First-principles data

| Formula | Space group | Functional | Remark | Result |
|---|---|---|---|---|
| tetragonal ordered Cs0.5Rb0.5CuF3 | #97 | r2SCAN+SOC | - | volume of the conventional unit cell (20 atoms) 306.2 Å³ |
| tetragonal Cd2TeSe | #115 | DFT (r2SCAN) | - | volume of the conventional unit cell 127.9 Å³; number of formula units Z 1 |
| hexagonal CoCu | #194 | SevenNet-l3i5 (machine-learned potential) | - | conventional cell volume 45.81 Å³; number of atoms in the cell 4 |
| barium tungsten oxide-II | - | DFT (r2SCAN) | - | volume of the unit cell (Z = 8) 712.8 Å³ |
| trigonal PbZrNSb | #156 | DFT (PBE) | - | volume of the conventional unit cell 97.11 Å³; number of atoms in the cell 4 |
| rhombohedral BaSrSbI | #160 | hybrid DFT (HSE06) | - | unit-cell volume (hexagonal axes, Z = 3) 520.3 Å³ |
| MgZrRu4 | F-43m | OFR2 | - | unit cell volume (24 atoms) 379.3 Å³ |
| orthorhombic KLaZr2O6 | #25 | DFT (r2SCAN) | - | conventional cell volume (Z = 1) 142.1 Å³ |
| monoclinic Y6NiPdAg4 | #12 | hybrid DFT (HSE06) | - | unit cell volume (Z = 2) 549.8 Å³; volume per atom 22.91 Å³ |
| m-hafnium(IV) oxide | - | DFT (PBEsol) | doubtful | unit cell volume (12 atoms) 135.4 Å³ |
| hexagonal ZrCoZn | #189 | hybrid DFT (HSE06) | doubtful: it relaxed to a cell whose proportions differ from the given one's by over 8% | cell volume 136.7 Å³; number of formula units Z 3 |
| Ti6GaN | R-3 | MACE-MPA-0 (machine-learned potential) | - | unit cell volume (hexagonal axes, Z = 3) 366.0 Å³; volume per atom 15.25 Å³ |
| rhombohedral dipotassium monoxide | #166 | r2SCAN+D3(BJ) | - | volume of the unit cell (hexagonal axes, 18 atoms) 403.2 Å³; volume per atom 22.40 Å³ |
| rhombohedral In3Pb | #166 | DFT (r2SCAN) | - | unit cell volume (hexagonal axes) 332.0 Å³; number of atoms in the cell 12; volume per atom 27.67 Å³ |
| BaSr2TiSn2O9 | P-3m1 | rigid-ion Morse (force field) | - | unit-cell volume (15 atoms) 197.8 Å³ |
| ReRuB | Cmmm | DFT (r2SCAN) | - | volume of the conventional unit cell 147.7 Å³; number of formula units Z 4 |
| Fe4O5 | Cmcm | hybrid DFT (HSE06) | not the ground state | unit-cell volume 357.4 Å³; number of formula units Z 4 |
| tetragonal CaRuRhP2 | #129 | DFT (r2SCAN) | - | unit cell volume (Z = 2) 158.9 Å³; volume per atom 15.89 Å³ |
| monoclinic LuAg3Br6 | #12 | r2SCAN+rVV10 | - | unit-cell volume 545.4 Å³; number of formula units Z 2; volume per atom 27.27 Å³ |
| triclinic Ba3TiTa2O9 | #2 | r2SCAN+U | - | unit cell volume 207.3 Å³; number of atoms in the cell 15 |
| triclinic Tl3Cu2V2O8 | #2 | r2SCAN+U | - | unit cell volume (30 atoms) 498.0 Å³; volume per atom 16.60 Å³ |
| tetragonal YAlIn2N4 | #111 | DFT (PBEsol) | - | conventional cell volume 116.7 Å³; number of atoms in the cell 8 |
| SnSb | I-4m2 | MACE-MPA-0 (machine-learned potential) | - | unit cell volume (Z = 2) 113.9 Å³; volume per atom 28.47 Å³ |
| rock-salt CaSe | Fm-3m | DFT (PBEsol) | - | unit-cell volume (Z = 4) 202.9 Å³ |
| cubic GaAl3As4 | #215 | hybrid DFT (HSE06) | - | unit-cell volume 183.2 Å³; number of formula units Z 1 |
| tetragonal Li6Mn3O2F8 | #115 | r2SCAN+U | - | volume of the conventional unit cell (19 atoms) 190.8 Å³ |
| NaCu3SSe | P3m1 | HSE03 | - | unit cell volume (Z = 1) 138.9 Å³ |
| tetragonal V4GaPb | #123 | DFT (PBEsol) | - | cell volume V (6 atoms) 89.22 Å³; volume per atom 14.87 Å³ |
| Rb2MgCl4 | I4/mmm | r2SCAN0 | - | unit cell volume (Z = 2) 400.8 Å³ |
| trigonal ordered Hf0.5Zr0.5SSe | #156 | rVV10 | - | cell volume 146.5 Å³; number of atoms in the cell 6 |
| LaCoRuSi2 | I-4m2 | DFT (r2SCAN) | - | volume of the conventional unit cell 169.9 Å³; number of atoms in the cell 10 |
| LaAuGe | P63mc | DFT (PBE) | - | conventional cell volume 144.6 Å³; number of formula units Z 2 |